Computed values

compound	symmetry	system	theory	remark	result
tetragonal Rh₂TaAl	I4/mmm	-	r2SCAN	-	Fermi-level density of states 0.33 per eV per atom
hexagonal SrPd₂	P6₃/mmc	-	r2SCAN	-	⟨ε_2^inter⟩ (800–2500 nm) 29
orthorhombic perovskite CaIrO₃	-	neutral missing calcium atom, under calcium-rich conditions	r2SCAN	-	defect formation enthalpy ΔH_f 7.06 eV
triclinic In₂(C₂O₄)(SeO₃)₂·4H₂O	P1̄	-	r²SCAN+rVV10	-	zz component of the Se electric-field-gradient tensor in its principal axis system -36.6 ×10²¹ V/m²; Se quadrupolar asymmetry parameter η_Q 0.08
tetragonal LiYSn₂	I4/mmm	-	r²SCAN+D3(BJ)+SOC	-	average DOS within approximately ±0.2 eV of the Fermi level 0.313 states/eV per atom; average electron speed at the Fermi level 6.559 10⁵ m/s
orthorhombic ZrO₂	Pnma	-	r2SCAN	-	m_e* 3.30 mₑ
tetragonal Li₂U₃V₂O₁₅	I4₁/amd	-	r2SCAN	-	crystal density 5.32 g cm⁻³
cubic MgAgAuAl	F4̄3m	-	r2SCAN	-	Fermi-level density of states 0.22 per eV per atom
monoclinic Sr₂Cu(OH)₆	P2₁/c	-	HSE06	-	calculated energy band gap 4.39 eV
monoclinic Sn₄SSe₂Te	P2/m	-	PET-MAD-S 1.6 (machine-learned potential)	-	cell volume per atom 28.1 Å3/atom
trigonal Ir₂In₃	P3̄m1	-	optB88-vdW	-	formation energy -0.03 eV/atom
tetragonal PaCoPN	P4/nmm	-	r2SCAN	-	calculated band gap with SOC 0.00 eV
trigonal Mg₃BiSb	P3m1	-	r2SCAN	-	G 18 GPa; elastic modulus 47 GPa
Sr2CaAlO	P4/mmm	-	r²SCAN+rVV10	-	calculated energy band gap 0.00 eV
Aurivillius-phase Bi₂W₂O₉	Pbcn	bismuth-on-tungsten antisite defect	r²SCAN with HSE06 band edges	-	zero-phonon line energy E_ZPL for capture of an electron by the defect with charge 0 2.86 eV; Franck–Condon relaxation energy on electron trapping by the 0 charge state 1.18 eV; mean energy of the phonons coupled to electron capture by a center of charge 0 55 meV; lower bound on the Huang–Rhys factor S for electron capture in charge state 0 21.3; classical CC-diagram barrier to nonradiative electron trapping by a defect of charge 0 0.60 eV; photoluminescence peak energy for radiative recombination of a conduction-band electron with the defect in charge state 0 1.69 eV
montebrasite (LiAl(PO₄)(OH))	-	temperature: 600 K	r2SCAN	-	phonon thermal conductivity along the a axis 4.8 W/m·K; b-direction phonon thermal conductivity k_ph 5.5 W/m·K; lattice thermal conductivity κ_l in the c direction 4.3 W/m·K
orthorhombic Eu₂SiO₄	Pnma	-	r2SCAN	-	formation energy -3.22 eV/atom
KGaSiS4	I-4	-	PBEsol	-	Debye characteristic temperature from elastic data 266.6 K
tetragonal LaAgMo₂O₈	I4̄	mobile holes (h⁺)	HSE06 with spin–orbit coupling	The holes are so heavy that they may hop rather than move in bands, which the calculation assumes	largest ratio of power factor to scattering time at 300 K 6.2 ×10¹⁰ W/(m K² s); largest ratio of power factor to scattering time at 600 K 9.2 ×10¹⁰ W/(m K² s); largest ratio of power factor to scattering time at 900 K 10 ×10¹⁰ W/(m K² s)
LaScS3	Pnma	-	r2SCAN	-	crystal density 4.07 g cm⁻³; ΔE vs. competing phases -25 meV atom⁻¹; E_coh 5.76 eV/atom
tetragonal TiNb₁₄In	P4/mmm	-	r2SCAN	-	imaginary part of the dielectric constant due to interband transitions at 0.5 eV 122; imaginary part of the dielectric constant due to interband transitions at 0.75 eV 68; imaginary part of the dielectric constant due to interband transitions at 1 eV 57; imaginary part of the dielectric constant due to interband transitions at 1.25 eV 41; imaginary part of the dielectric constant due to interband transitions at 1.5 eV 32; imaginary part of the dielectric constant due to interband transitions at 2 eV 21
orthorhombic KAs(001)/tetragonal FeF₂(001) heterointerface, fit 2	-	-	r²SCAN+rVV10 with HSE06 band edges	-	VBO (KAs − FeF₂) 0.621 eV; CBO (KAs − FeF₂) -1.74 eV
orthorhombic Ba₂SrTi₃O₉	Cmm2	(010)-oriented surface, top layer a half layer of O, then BaTiO, 2 O and SrTiO	r2SCAN	-	vertical relaxation of surface oxygen (negative towards the centre of the slab) -0.28 Å
monoclinic CdAlSbTe	Cm	-	PBEsol	doubtful	one-third of the trace of the high-frequency dielectric tensor 10.56; directionally averaged long-wavelength refractive index 3.250